{"formula": "WNiIr2", "sg": "Pmma", "xc": "r2SCAN", "unit cell volume (16 atoms) [Å³]": 217.3}
{"formula": "VCrGe2", "sg": "Fm-3m", "xc": "r2SCAN", "unit cell volume (16 atoms) [Å³]": 244.8, "volume per atom [Å³]": 15.30}
{"formula": "Fr2IBr5", "sg": "Cm, monoclinic", "xc": "r2SCAN+rVV10", "unit cell volume [Å³]": 662.6, "number of formula units Z": 2}
{"formula": "potassium selenide KSe", "sg": "P63/m, hexagonal", "xc": "r2SCAN", "unit cell volume (12 atoms) [Å³]": 405.5, "volume per atom [Å³]": 33.79}
{"formula": "cubic AlP", "xc": "MACE-MPA-0 (machine-learned potential)", "unit cell volume (8 atoms) [Å³]": 165.4, "volume per atom [Å³]": 20.68}
{"formula": "Ni-Cu compound NiCu", "sg": "C2/m, monoclinic", "xc": "PBE", "unit cell volume [Å³]": 90.90, "number of atoms in the cell": 8}
{"formula": "Zr-Bi compound Zr2Bi", "sg": "I4/mmm, tetragonal", "xc": "PBEsol", "unit cell volume [Å³]": 277.1, "number of formula units Z": 4, "volume per atom [Å³]": 23.09}
{"formula": "In3P2As", "sg": "P3m1", "xc": "PBEsol", "unit cell volume (6 atoms) [Å³]": 160.7}
{"formula": "Rb2PbThF8", "sg": "Pm", "xc": "r2SCAN", "unit cell volume [Å³]": 218.0, "number of formula units Z": 1}
{"formula": "HfTi3TaN5", "sg": "R3m", "xc": "PBEsol", "unit cell volume (hexagonal axes, Z = 3) [Å³]": 299.5}
{"formula": "BaCo3(P2O7)2", "sg": "P21/c, monoclinic", "xc": "r2SCAN+U", "unit cell volume [Å³]": 532.0, "number of atoms in the cell": 44}
{"formula": "zirconium aluminum oxide Zr3AlO", "sg": "Cmcm, orthorhombic", "xc": "r2SCAN", "unit cell volume (Z = 4) [Å³]": 344.8}
{"formula": "Fe2Ge3", "sg": "R-3c", "xc": "r2SCAN", "unit cell volume (hexagonal axes, 30 atoms) [Å³]": 466.5}
{"formula": "CdB2HfO6", "sg": "R-3, rhombohedral", "xc": "PBEsol", "unit cell volume (hexagonal axes) [Å³]": 324.9, "number of atoms in the cell": 30}
{"formula": "Ca6AgAuSn4", "sg": "I4/mmm", "xc": "PET-OMat-S (machine-learned potential)", "unit cell volume [Å³]": 654.1, "number of atoms in the cell": 24}
{"formula": "SrCu2GeS4", "sg": "P3121, trigonal", "xc": "HSE06", "unit cell volume (Z = 3) [Å³]": 504.0, "volume per atom [Å³]": 21.00}
{"formula": "Li-Ca-Ga compound LiCaGa", "sg": "Pnma, orthorhombic", "xc": "PBEsol", "unit cell volume (12 atoms) [Å³]": 263.5}
{"formula": "Nb2Se", "sg": "C2/m", "xc": "r2SCAN", "unit cell volume (Z = 8) [Å³]": 450.5}
{"formula": "(BBrCl2)(BBr3)", "sg": "Pm", "xc": "r2SCAN+rVV10", "unit cell volume [Å³]": 227.4, "number of formula units Z": 1, "volume per atom [Å³]": 28.43}
{"formula": "hafnium niobium phosphide Hf2Nb3P2", "sg": "C2/m, monoclinic", "xc": "r2SCAN", "unit cell volume (14 atoms) [Å³]": 242.8}
{"formula": "thulium titanium carbide TmTi30C31", "sg": "R-3, rhombohedral", "xc": "r2SCAN", "unit cell volume (hexagonal axes) [Å³]": 1912, "number of atoms in the cell": 186}
{"formula": "Ca2SnS4", "sg": "P2/m", "xc": "r2SCAN+rVV10", "unit cell volume [Å³]": 320.9, "number of formula units Z": 2}
{"formula": "Mg-La-Zn-In compound MgLaZn2In", "sg": "F222, orthorhombic", "xc": "r2SCAN", "unit cell volume [Å³]": 449.8, "number of formula units Z": 4}
{"formula": "Ca4PS2Cl", "sg": "I4/mmm, tetragonal", "xc": "PBEsol", "unit cell volume (Z = 2) [Å³]": 370.3, "volume per atom [Å³]": 23.14}
{"formula": "Cd2HfTiO6", "sg": "R3", "xc": "HSE06", "unit cell volume (hexagonal axes, 30 atoms) [Å³]": 374.7}
{"formula": "Ti2Pd2Ni2InAl", "sg": "P-4m2, tetragonal", "xc": "PBEsol", "unit cell volume (8 atoms) [Å³]": 114.6}
{"formula": "Rh-Ag-Au compound RhAg6Au2", "sg": "Immm, orthorhombic", "xc": "PET-OMat-S (machine-learned potential)", "unit cell volume (Z = 2) [Å³]": 312.6}
{"formula": "Ni-Cu-Al compound NiCuAl", "sg": "Imm2, orthorhombic", "xc": "PBE", "unit cell volume [Å³]": 73.16, "number of formula units Z": 2}
{"formula": "rubidium calcium fluoride RbCaF3", "sg": "Pm-3m, cubic", "xc": "optB88-vdW", "unit cell volume (Z = 1) [Å³]": 88.50, "volume per atom [Å³]": 17.70}
{"formula": "Ge2Zn3O5", "sg": "Cm, monoclinic", "xc": "r2SCAN", "remark": "doubtful: two programs disagree under PBEsol", "unit cell volume [Å³]": 269.8, "number of formula units Z": 2}
{"formula": "MoReTe4", "sg": "P-6m2", "xc": "rev-vdW-DF2", "unit cell volume [Å³]": 153.3, "number of atoms in the cell": 6}
{"formula": "B1 CeS", "xc": "LDA", "unit cell volume [Å³]": 172.6, "number of formula units Z": 4}